Simulation summary

formula	symmetry	case	method	result
rhombohedral NbNiRh2	R-3m, rhombohedral	double counting: fixed, kelvin: 600	PBEsol+DMFT at 600 K with a fixed double counting	magnetic-ion share of the DMFT DOS at the gap edge where that share is smaller (0 if gapless or if a wide band sets the gap) 0.00 %
tetragonal Fe3Co	P4/mmm, tetragonal	-	r2SCAN+DMFT at 600 K with a fixed double counting	magnetic-ion share of the DMFT DOS at the gap edge where that share is smaller (0 if gapless or if a wide band sets the gap) 0.00 %; DMFT lasting moment m averaged over the Fe sites 1.92 μ_B
tetragonal Sr3Lu2Fe2Nb2As2N6S	I4mm, tetragonal	-	r2SCAN+DMFT at 600 K with a fixed double counting	magnetic-ion share of the DMFT DOS at the gap edge where that share is smaller (0 if gapless or if a wide band sets the gap) 0.00 %
A15 V3Pd	Pm-3n	double counting: fixed, kelvin: 600	r2SCAN+DMFT at 600 K with a fixed double counting	magnetic-ion share of the DMFT DOS at the gap edge where that share is smaller (0 if gapless or if a wide band sets the gap) 0.00 %
NbFeSi	Pnma	double counting: fixed, kelvin: 600	r2SCAN+DMFT at 600 K with a fixed double counting	magnetic-ion share of the DMFT DOS at the gap edge where that share is smaller (0 if gapless or if a wide band sets the gap) 0.00 %
rhombohedral LiMgSc5V2N8	R3m, rhombohedral	-	r2SCAN+DMFT at 600 K with a fixed double counting	magnetic-ion share of the DMFT DOS at the gap edge where that share is smaller (0 if gapless or if a wide band sets the gap) 0.00 %
orthorhombic La4Ni3Zn	Pmm2, orthorhombic	-	r2SCAN+DMFT at 600 K with a fixed double counting	magnetic-ion share of the DMFT DOS at the gap edge where that share is smaller (0 if gapless or if a wide band sets the gap) 0.00 %
hexagonal TiFeGe	P-62m, hexagonal	-	PBEsol+DMFT at 600 K with a fixed double counting	magnetic-ion share of the DMFT DOS at the gap edge where that share is smaller (0 if gapless or if a wide band sets the gap) 0.00 %; DMFT lasting moment m averaged over the Fe sites 0.99 μ_B